DFT results

crystal  space group  method  volume of the conventional unit cell [Å³]  number of formula units Z
NiPd3Ge2Si2  Pm, monoclinic  GGA-PBEsol  116.4  1